La3Ir0.75Ta0.25O7 in Cmcm, random alloy; r2SCAN; average sphere-integrated spin moment magnitude per Ir atom: 0.79 μ_B; average sphere-integrated spin moment magnitude per O atom: 0.06 μ_B
As1.25Ni0.75Se3 in P21/c, random alloy; r2SCAN+rVV10 (remark: The cell didn't keep the structure that is given, since its atoms moved up to 1.1 Å from their sites and it was strained by 7%, so its values are those of a distorted form); average sphere-integrated spin moment magnitude per Ni atom: 0.42 μ_B